* orthorhombic Ga6Ni5Ru (Cmmm): r2SCAN meta-GGA interband contribution to ε2 at 0.5 eV 92, interband contribution to ε2 at 0.75 eV 40, interband contribution to ε2 at 1 eV 21, interband contribution to ε2 at 1.25 eV 13, interband contribution to ε2 at 1.5 eV 12, interband contribution to ε2 at 2 eV 12
* orthorhombic As2La4SSb (Imma): r²SCAN+rVV10 interband contribution to ε2 at 0.5 eV 1.4, interband contribution to ε2 at 0.75 eV 0.64, interband contribution to ε2 at 1 eV 0.52, interband contribution to ε2 at 1.25 eV 0.99, interband contribution to ε2 at 1.5 eV 2.9, interband contribution to ε2 at 2 eV 6.9
* ZnIn2 (I4/mcm): r2SCAN meta-GGA interband contribution to ε2 at 0.5 eV 212, interband contribution to ε2 at 0.75 eV 102, interband contribution to ε2 at 1 eV 72, interband contribution to ε2 at 1.25 eV 45, interband contribution to ε2 at 1.5 eV 37, interband contribution to ε2 at 2 eV 16
* Y2PdAl6Si4 (R-3m): r2SCAN meta-GGA interband contribution to ε2 at 3 eV 17, interband contribution to ε2 at 5 eV 11
* hexagonal In3Mg3NiRh2 (P-62m): r2SCAN meta-GGA interband contribution to ε2 at 0.5 eV 94, interband contribution to ε2 at 0.75 eV 45, interband contribution to ε2 at 1 eV 33, interband contribution to ε2 at 1.25 eV 25, interband contribution to ε2 at 1.5 eV 21, interband contribution to ε2 at 2 eV 15
* Zr5Rh2In4 (Pbam): r2SCAN meta-GGA interband contribution to ε2 at 3 eV 16, interband contribution to ε2 at 5 eV 10
* CaScNi2P2 (P-3m1): r2SCAN meta-GGA interband contribution to ε2 at 0.5 eV 37, interband contribution to ε2 at 0.75 eV 37, interband contribution to ε2 at 1 eV 25, interband contribution to ε2 at 1.25 eV 13, interband contribution to ε2 at 1.5 eV 12, interband contribution to ε2 at 2 eV 9.2
* β-HV2 (C2/m): r2SCAN meta-GGA interband contribution to ε2 at 0.5 eV 38, interband contribution to ε2 at 0.75 eV 27, interband contribution to ε2 at 1 eV 27, interband contribution to ε2 at 1.25 eV 28, interband contribution to ε2 at 1.5 eV 28, interband contribution to ε2 at 2 eV 24